Simulation summary

Within hybrid DFT (HSE06), RbScZnCl6 (P312) is found to have a unit-cell volume of 269.5 Å³, a number of atoms in the cell of 9 and a volume per atom of 29.95 Å³.
fluorite MgF2 was studied in PBE+D3, where its unit-cell volume (12 atoms) equals 122.2 Å³.
In6N3P2As (P3m1) was studied in DFT (r2SCAN), where its unit-cell volume (Z = 1) equals 248.6 Å³ and its volume per atom equals 20.71 Å³.
Within DFT-PBE, MnPt (Pm-3m) (remark: not the ground state) is found to have a unit-cell volume (Z = 1) of 30.53 Å³ and a volume per atom of 15.26 Å³.